Computed values

Rb2Sn2O3 (R-3m, rhombohedral), electrons in the conduction band
functional: HSE06 with spin–orbit coupling
S at carrier concentration 1e+18 cm⁻³ and T = 300 K: -367 μV/K
S at carrier concentration 1e+19 cm⁻³ and T = 300 K: -185 μV/K
S at carrier concentration 1e+20 cm⁻³ and T = 300 K: -78 μV/K
S at carrier concentration 1e+21 cm⁻³ and T = 300 K: -27 μV/K

thallium(I) arsenate (Tl3AsO4) (P63, hexagonal), electrons in the conduction band
functional: r2SCAN with spin–orbit coupling
S at carrier concentration 1e+18 cm⁻³ and T = 300 K: -430 μV/K
S at carrier concentration 1e+19 cm⁻³ and T = 300 K: -253 μV/K
S at carrier concentration 1e+20 cm⁻³ and T = 300 K: -167 μV/K
S at carrier concentration 1e+21 cm⁻³ and T = 300 K: -66 μV/K

KNa2BN2 (I4/mmm, tetragonal), electrons in the conduction band
functional: HSE06 with spin–orbit coupling
S at carrier concentration 1e+18 cm⁻³ and T = 300 K: -389 μV/K
S at carrier concentration 1e+19 cm⁻³ and T = 300 K: -200 μV/K
S at carrier concentration 1e+20 cm⁻³ and T = 300 K: -62 μV/K

LaAgO2 (R-3m, rhombohedral), electrons in the conduction band
functional: r2SCAN with spin–orbit coupling
S at carrier concentration 1e+18 cm⁻³ and T = 300 K: -475 μV/K
S at carrier concentration 1e+19 cm⁻³ and T = 300 K: -282 μV/K
S at carrier concentration 1e+20 cm⁻³ and T = 300 K: -132 μV/K
S at carrier concentration 1e+21 cm⁻³ and T = 300 K: -64 μV/K

Ca4Al6O12Te (I-43m, cubic), mobile holes (h⁺)
functional: r2SCAN with spin–orbit coupling
remark: The holes are so heavy that they may hop rather than move in bands, which the calculation assumes
S at carrier concentration 1e+18 cm⁻³ and T = 300 K: 775 μV/K
S at carrier concentration 1e+19 cm⁻³ and T = 300 K: 577 μV/K
S at carrier concentration 1e+20 cm⁻³ and T = 300 K: 378 μV/K
S at carrier concentration 1e+21 cm⁻³ and T = 300 K: 173 μV/K

tellurium trioxide (TeO3) (C2/m, monoclinic), mobile holes (h⁺)
functional: r2SCAN with spin–orbit coupling
S at carrier concentration 1e+18 cm⁻³ and T = 300 K: 745 μV/K
S at carrier concentration 1e+19 cm⁻³ and T = 300 K: 547 μV/K
S at carrier concentration 1e+20 cm⁻³ and T = 300 K: 351 μV/K
S at carrier concentration 1e+21 cm⁻³ and T = 300 K: 172 μV/K

Ca3ZnO4 (Cmmm), electrons
functional: r2SCAN with spin–orbit coupling
S at carrier concentration 1e+18 cm⁻³ and T = 300 K: -365 μV/K
S at carrier concentration 1e+19 cm⁻³ and T = 300 K: -179 μV/K
S at carrier concentration 1e+20 cm⁻³ and T = 300 K: -52 μV/K

Ba4Bi2O9 (P-1, triclinic), electrons in the conduction band
functional: HSE06 with spin–orbit coupling
S at carrier concentration 1e+18 cm⁻³ and T = 300 K: -464 μV/K
S at carrier concentration 1e+19 cm⁻³ and T = 300 K: -270 μV/K
S at carrier concentration 1e+20 cm⁻³ and T = 300 K: -108 μV/K
S at carrier concentration 1e+21 cm⁻³ and T = 300 K: -24 μV/K

TaNiB2 (Pnma), holes
functional: r2SCAN with spin–orbit coupling
remark: The undoped crystal's own electrons and holes change the coefficient by 10 μV/K or more up to 10²¹ per cm³ at 300 K, up to 10²¹ at 600 K and up to 10²¹ at 900 K, and the second set's often at heavier doping and lower temperature too. Those values hang on the overlap, and on giving electrons and holes the same relaxation time. r2SCAN can close a real gap. HSE06 gives these bands no gap
S at carrier concentration 1e+18 cm⁻³ and T = 300 K: 1 μV/K
S at carrier concentration 1e+19 cm⁻³ and T = 300 K: 1 μV/K
S at carrier concentration 1e+20 cm⁻³ and T = 300 K: 2 μV/K
S at carrier concentration 1e+21 cm⁻³ and T = 300 K: 2 μV/K

gallium niobate (GaNbO4) (Pnc2, orthorhombic), electrons in the conduction band
functional: HSE06 with spin–orbit coupling
S at carrier concentration 1e+18 cm⁻³ and T = 300 K: -760 μV/K
S at carrier concentration 1e+19 cm⁻³ and T = 300 K: -562 μV/K
S at carrier concentration 1e+20 cm⁻³ and T = 300 K: -367 μV/K
S at carrier concentration 1e+21 cm⁻³ and T = 300 K: -187 μV/K

parakeldyshite (Na2ZrSi2O7), mobile holes (h⁺)
functional: r2SCAN with spin–orbit coupling
S at carrier concentration 1e+18 cm⁻³ and T = 300 K: 678 μV/K
S at carrier concentration 1e+19 cm⁻³ and T = 300 K: 480 μV/K
S at carrier concentration 1e+20 cm⁻³ and T = 300 K: 284 μV/K
S at carrier concentration 1e+21 cm⁻³ and T = 300 K: 101 μV/K

MgZnSi2P4 (I-4, tetragonal), mobile holes (h⁺)
functional: HSE06 with spin–orbit coupling
S at carrier concentration 1e+18 cm⁻³ and T = 300 K: 468 μV/K
S at carrier concentration 1e+19 cm⁻³ and T = 300 K: 289 μV/K
S at carrier concentration 1e+20 cm⁻³ and T = 300 K: 162 μV/K
S at carrier concentration 1e+21 cm⁻³ and T = 300 K: 70 μV/K